DFT results

sodium aluminum fluoride (Na₂AlF₅) (Cmcm) was studied in r2SCAN meta-GGA, where its nearest neighbours (Al–F) equals 1.77 Å and its nearest neighbours (Na–F) equals 2.18 Å. AmS₂Cl₂ (C2/m) was studied in r2SCAN+rVV10, where its hole density of states mass equals 5.9 m_e, its effective density of valence states at 300 K equals 3.6e+20 per cm³ and its distance to the next valence band of its spin equals 0.01 eV. Within HSE06 hybrid DFT, Sr₁₀Co₂Fe₃Mo₅O₃₀ (P1̄) is found to have a sizes of the largest moments within atomic spheres (Fe) of 3.55 μB and a sizes of the largest moments within atomic spheres (Co) of 2.63 μB. Within r2SCAN+rVV10, tetragonal CdGeAs₂ (101) grown on tetragonal MgSiAs₂ (101), lattice match 2 is found to have a work of separation of 1.66 J/m², a shortest distance across of 2.35 Å and an interface dipole of 0.17 eV. Within r2SCAN meta-GGA, the Sb_Sn defect (site 1 of 2) in Si₃Ge₂Sn (Pmm2) (1 in every 4 substituted) is found to have a lattice constant a of 4.026 Å, a lattice constant b of 4.034 Å, a lattice constant c of 17.14 Å, a mean distance from the doped site to its 4 nearest neighbours of 2.618 Å and a change in volume per atom of 0.044 %. the Mg-Zr-Rh-Zn compound MgZr₂Rh₄Zn (R3̄m) was studied in r2SCAN meta-GGA, where its colour CIELAB (L*) equals 71, its colour CIELAB (a*) equals -1, its colour CIELAB (b*) equals -6 and its colour CIELAB (C*) equals 6. The Sn_In defect in calcium indium fluoride (CaIn₂F₈) (C2/m) (growth conditions most conducive to defect formation) was studied in r2SCAN with HSE06 band edges, where its formation energy with Fermi level at valence band top (charge +1) equals -4.51 eV, its formation energy with Fermi level at valence band top (charge 0) equals 1.22 eV and its formation energy with Fermi level at valence band top (charge -1) equals 6.40 eV. thallium lutetium beryllium sulfide (TlLuBeS₃) (Cmcm) was studied in r2SCAN meta-GGA, where its mean Bader charge (Tl) equals 0.69 e, its mean Bader charge (Lu) equals 1.98 e, its mean Bader charge (Be) equals 1.67 e and its mean Bader charge (S) equals -1.45 e. Within r2SCAN + SOC, conduction electrons in ThSiS (I4/mmm) (remark: The undoped crystal's own electrons and holes change the coefficient by 10 μV/K or more up to 10²¹ per cm³ at 300 K, up to 10²¹ at 600 K and up to 10²¹ at 900 K, and the second set's often at heavier doping and lower temperature too. Those values, of which some even have their sign reversed, hang on the overlap, and on giving electrons and holes the same relaxation time. r2SCAN can close a real gap. HSE06 gives these bands no gap) is found to have a Seebeck coefficient at 600 K (doping 1e+18 per cm³) of 61 μV/K, a Seebeck coefficient at 600 K (doping 1e+19 per cm³) of 60 μV/K and a Seebeck coefficient at 600 K (doping 1e+20 per cm³) of 58 μV/K. Within r2SCAN meta-GGA, hafnium mercury boride (HfHg₂B) (P3̄m1) is found to have a volume of 17.5 Å³ per atom. the La-Y-Mg-Ga compound LaYMgGa (P4mm) was studied in HSE06 hybrid DFT, where its density of states within about 0.4 eV of the Fermi level equals 0.544 states/eV per atom. MgIn₂(BO₃)₂ (P1̄) (at 600 kelvin) was studied in r2SCAN meta-GGA, where its frequency below which heat is carried (50%) equals 62 cm-1 and its frequency below which heat is carried (90%) equals 232 cm-1.